Formula  Space group  Functional  Remark  Formation energy [eV/atom]
Cr4MgGa  P4/nmm  PET-OMat-S (machine-learned potential)  not the ground state  0.16